Calculated properties

Compound & Symmetry & Functional & Abbe value & Polarization-dependent absorption edge shift [eV] & High-frequency dielectric constant ε∞ in the independent-particle approximation & Maximum theoretical power conversion efficiency (PCE) of a solar absorber layer 500 nm thick [%] & Optical absorption coefficient α at 589 nm [per μm] \\
\hline
ordered Mg₀.₅Zn₀.₅S & P4̄m2, #115 & r2SCAN with independent particles and HSE06's gap & 21.2 & 0.00 & 4.49 & 0.3 & 0.00 \\